Calculated properties

TiGaO₃ (No. 161) / MACE-MPA-0 (machine-learned potential) / unit cell volume (hexagonal axes) 316.7 Å³ / number of formula units Z 6 / volume per atom 10.56 Å³
Hf₂RhCu (No. 225) / DFT (r2SCAN) / unit cell volume (16 atoms) 272.8 Å³
zinc-blende HfC (F-43m) / RPBE / unit cell volume (8 atoms) 130.4 Å³
ScMn₆GaGe₅ (No. 187) / DFT (r2SCAN) / unit cell volume 186.0 Å³ / number of atoms in the cell 13
WMo₃S₃Se₅ (No. 156) / PET-OMat-S+D3(BJ) (machine-learned potential) / unit cell volume 226.9 Å³ / number of atoms in the cell 12 / volume per atom 18.91 Å³
Ba₂ZnIn (No. 139) / MACE-MPA-0 (machine-learned potential) / unit cell volume 295.2 Å³ / number of formula units Z 2
SnSi₂ (No. 74) / DFT (PBEsol) / unit cell volume (12 atoms) 288.0 Å³
FeCoW₂O₈ (No. 3) / MACE-MPA-0 (machine-learned potential) / unit cell volume 142.4 Å³ / number of formula units Z 1 / volume per atom 11.87 Å³
In₅AsSb₄ (No. 44) / DFT (PBEsol) / unit cell volume 665.4 Å³ / number of formula units Z 2 / volume per atom 33.27 Å³
LiPt3 (P-6m2) / DFT (r2SCAN) / unit cell volume 58.28 Å³ / number of atoms in the cell 4
InAlSeS (No. 156) / PET-MAD-S 1.6+D3(BJ) (machine-learned potential) / unit cell volume 99.78 Å³ / number of formula units Z 1
CsRb2Mg12As9 (Cmmm) / DFT (PBEsol) / unit cell volume 1246 Å³ / number of formula units Z 2
Cs₃KRb₂S₆ (No. 44) / SevenNet-l3i5 (machine-learned potential) / unit cell volume 986.6 Å³ / number of formula units Z 2
Li₂Ba₃Te₂F₄ (No. 139) / DFT (r2SCAN) / unit cell volume 515.2 Å³ / number of atoms in the cell 22
Ag₂SiS₃ (No. 14) / DFT (PBEsol) / unit cell volume 492.0 Å³ / number of atoms in the cell 24
FeSi-type PtGa / MACE-MPA-0 (machine-learned potential) / unit cell volume 121.7 Å³ / number of formula units Z 4 / volume per atom 15.21 Å³
ScPd5As (P4/mmm) / hybrid DFT (HSE06) / unit cell volume (Z = 1) 111.7 Å³
Sn3SiO8 (R-3) / DFT (r2SCAN) / unit cell volume (hexagonal axes) 362.5 Å³ / number of formula units Z 3
beta-Na₂CuP₂O₇ / r²SCAN+U / unit cell volume (48 atoms) 609.6 Å³ / volume per atom 12.70 Å³
Cs3Cu3P2 (R-3m) / hybrid DFT (HSE06) / unit cell volume (hexagonal axes, 24 atoms) 708.0 Å³ / volume per atom 29.50 Å³
SmMgTl (P-62m) / r²SCAN+rVV10 / unit cell volume (Z = 3) 233.5 Å³
HfZnAl (No. 74) / DFT (r2SCAN) / unit cell volume 197.9 Å³ / number of atoms in the cell 12
CsSiF₅ (No. 62) / DFT (r2SCAN) / unit cell volume 453.3 Å³ / number of formula units Z 4 / volume per atom 16.19 Å³
BaV6O11 (P63/mmc) / r²SCAN0 / unit cell volume 388.8 Å³ / number of formula units Z 2 / volume per atom 10.80 Å³